Simulation summary

With PBEsol+DMFT, we obtain for Ta2Ru3 (space group #139) a coefficient of the T-linear term in the electronic heat capacity of 10.360 mJ/(mol K²).

Calculations on Ca2Ti2As2OCl2 (space group #139) (-1.5% (001) biaxial strain) with PBEsol+DMFT yield a coefficient of the T-linear term in the electronic heat capacity of 12.132 mJ/(mol K²).

Calculations on TiV2N (space group #129) with PBEsol+DMFT yield a coefficient of the T-linear term in the electronic heat capacity of 8.648 mJ/(mol K²).

Calculations on MgZr2Rh (space group #99) with PBEsol+DMFT yield a coefficient of the T-linear term in the electronic heat capacity of 4.108 mJ/(mol K²).

With PBEsol+DMFT, we obtain for Mo6Co7 (space group #166) a coefficient of the T-linear term in the electronic heat capacity of 56.15 mJ/(mol K²).

With PBEsol+DMFT, we obtain for V4CrMn (space group #123) a coefficient of the T-linear term in the electronic heat capacity of 16.314 mJ/(mol K²).

With PBEsol+DMFT, we obtain for V2Ru3Ir3 (space group R-3m) (2 + 2 superlattice) a coefficient of the T-linear term in the electronic heat capacity of 15.784 mJ/(mol K²).

Calculations on YNiAs (space group #63) with PBEsol+DMFT yield a coefficient of the T-linear term in the electronic heat capacity of 2.919 mJ/(mol K²).

Calculations on TiW2Al5 (space group #123) (under uniaxial strain of -0.5% in the [110] direction) with PBEsol+DMFT yield a coefficient of the T-linear term in the electronic heat capacity of 10.400 mJ/(mol K²).

With PBEsol+DMFT, we obtain for Cu2PtNi (space group #47) (using the Ru2PtNi cell parameters) a coefficient of the T-linear term in the electronic heat capacity of 15.632 mJ/(mol K²).

Calculations on Ni5Ga3 (space group Cmmm) with PBEsol+DMFT yield a coefficient of the T-linear term in the electronic heat capacity of 12.640 mJ/(mol K²).

Calculations on Cu2NiO2 (space group #164) with PBEsol+DMFT yield a coefficient of the T-linear term in the electronic heat capacity of 38.455 mJ/(mol K²).

With PBEsol+DMFT, we obtain for Y3Rh2Au (space group #123) a coefficient of the T-linear term in the electronic heat capacity of 7.368 mJ/(mol K²).

With PBEsol+DMFT, we obtain for TiWAl (space group #107) a coefficient of the T-linear term in the electronic heat capacity of 8.811 mJ/(mol K²).

With PBEsol+DMFT, we obtain for YCo (space group Cmcm) a coefficient of the T-linear term in the electronic heat capacity of 6.370 mJ/(mol K²).

With PBEsol+DMFT, we obtain for W3MoCu2Co10 (space group #123) (at 7.5 gigapascals) a coefficient of the T-linear term in the electronic heat capacity of 52.18 mJ/(mol K²).

With PBEsol+DMFT, we obtain for Co3Ni5Ge4 (space group #156) a coefficient of the T-linear term in the electronic heat capacity of 25.22 mJ/(mol K²).

With PBEsol+DMFT, we obtain for CsCl-type ruthenium aluminide (RuAl) (strained +4.5% in shear between [001] and [110]) a coefficient of the T-linear term in the electronic heat capacity of 4.552 mJ/(mol K²).

With PBEsol+DMFT, we obtain for Pt5NiPd4 (space group P4/mmm) (on the lattice of Pt5NiCu4) a coefficient of the T-linear term in the electronic heat capacity of 32.70 mJ/(mol K²).

With PBEsol+DMFT, we obtain for VW2CN2 (space group Amm2) (on the lattice of NbW2CN2) a coefficient of the T-linear term in the electronic heat capacity of 6.852 mJ/(mol K²).

With PBEsol+DMFT, we obtain for Hf2PdSb3 (space group #115) a coefficient of the T-linear term in the electronic heat capacity of 6.792 mJ/(mol K²).

With PBEsol+DMFT, we obtain for MoCoPt2 (space group #123) a coefficient of the T-linear term in the electronic heat capacity of 23.912 mJ/(mol K²).

Calculations on a (100) slab of TaVSi (space group #129) (5.3 Å thin film) with PBEsol+DMFT yield a coefficient of the T-linear term in the electronic heat capacity of 6.951 mJ/(mol K²).

Calculations on Co3P4 (space group #71) with PBEsol+DMFT yield a coefficient of the T-linear term in the electronic heat capacity of 13.146 mJ/(mol K²).